DFT results

zinc blende magnesium selenide, (001) in-plane biaxial strain of +3%, no out-of-plane cell relaxation; PET-OMat-S (machine-learned potential); E$_{strained}$ − E$_{unstrained}$: 13.71 meV/atom; average of the two in-plane principal stresses (tension taken as positive): 2.549 GPa
layered lithium niobite, biaxial ε$_∥$ = +0.8%, (11$\bar{2}$0) plane; r2SCAN; E$_{strained}$ − E$_{unstrained}$: 1.160 meV/atom; average of the two in-plane principal stresses (tension taken as positive): 2.891 GPa
AgAlS2 (P3m1), -1.5% biaxial strain in the (0001) plane; PBEsol; E$_{strained}$ − E$_{unstrained}$: 4.100 meV/atom; average of the two in-plane principal stresses (tension taken as positive): -2.444 GPa
CuRb$_3$I$_2$ (Immm, #71), (001) in-plane biaxial strain of +1.5%, no out-of-plane cell relaxation; MACE-MPA-0 (machine-learned potential); E$_{strained}$ − E$_{unstrained}$: 1.292 meV/atom; average of the two in-plane principal stresses (tension taken as positive): 0.270 GPa
PtS2 (R-3m), -2.4% biaxial strain in the (0001) plane; MACE-MPA-0+D3(BJ) (machine-learned potential); E$_{strained}$ − E$_{unstrained}$: 13.15 meV/atom; average of the two in-plane principal stresses (tension taken as positive): -4.320 GPa
ordered Sn$_{0.6}$Ge$_{0.4}$S$_2$ (P$\bar{3}$m1, #164), (0001) in-plane biaxial strain of -2.4%, no out-of-plane cell relaxation; rVV10; E$_{strained}$ − E$_{unstrained}$: 13.31 meV/atom; average of the two in-plane principal stresses (tension taken as positive): -4.213 GPa
layered hexagonal MoMgN$_2$, under uniaxial strain of +1% in the [0001] direction; r2SCAN+SOC; E$_{strained}$ − E$_{unstrained}$: 1.585 meV/atom; tension-positive uniaxial stress: 5.246 GPa
Ti$_2$FeS$_4$ (F$\bar{4}$3m, #216), (111) in-plane biaxial strain of +3%, no out-of-plane cell relaxation; PBEsol (remark: doubtful); E$_{strained}$ − E$_{unstrained}$: 19.14 meV/atom